{"compound": "Fe4B3C3O15", "space_group": "R3", "method": "PBE+U", "remark": "another spin order may be lower", "magnetic moment [μB per formula unit]": 1.0}
{"compound": "Na2CoGeO4", "space_group": "Pmn2_1", "method": "r²SCAN+U", "magnetic moment [μB per formula unit]": 0.00}
{"compound": "Ca2Co2O5", "space_group": "P4/mmm", "method": "OFR2", "remark": "not the ground state; doubtful", "magnetic moment [μB/formula unit]": 2.78}
{"compound": "BaNdMn2O6", "space_group": "P4/mmm", "method": "r2SCAN", "remark": "other calculations of this phase find no net moment", "net moment [μB per formula unit]": 10.0}
{"compound": "Zr2Fe2In", "space_group": "P4/mbm", "method": "r2SCAN", "remark": "another spin order may be lower", "magnetic moment per formula unit [μB]": 3.34}
{"compound": "CdSb4Se7", "space_group": "P-3m1", "method": "r²SCAN+D4", "total magnetic moment per formula unit [μB]": 0.00}
{"compound": "TlMn2S4", "space_group": "P2/m", "method": "r2SCAN", "magnetic moment per formula unit [μB]": 7.0}
{"compound": "Rb2CeCuCl8", "space_group": "P-1", "method": "r²SCAN+rVV10", "magnetic moment [μB per formula unit]": 0.00}
{"compound": "CsW2F7", "space_group": "P4/mmm", "method": "r²SCAN+U+rVV10", "net magnetic moment [μB/formula unit]": 0.00}
{"compound": "CsVF3", "space_group": "R-3m", "method": "HSE06", "magnetic moment per formula unit [μB]": 0.00}
{"compound": "thorium nitride fluoride", "space_group": "R-3m", "method": "r²SCAN+rVV10", "net magnetic moment [μB per formula unit]": 0.00}
{"compound": "VMnZn6", "space_group": "P4/mmm", "method": "AM05", "remark": "doubtful; another spin order may be lower", "total spin moment per formula unit [μB]": 1.67}
{"compound": "Co4RuAl", "space_group": "C2/m", "method": "r2SCAN", "net magnetic moment per formula unit [μB]": 3.55}
{"compound": "Mn2ZnS3", "space_group": "Immm", "method": "HSE03", "remark": "not the ground state", "net moment per formula unit [μB]": 10.00}
{"compound": "ZnPt3O7", "space_group": "R-3", "method": "HSE06", "net moment [μB/formula unit]": 0.00}
{"compound": "W2O2BrCl3", "space_group": "Cm", "method": "r²SCAN+rVV10", "magnetic moment per formula unit [μB]": 0.00}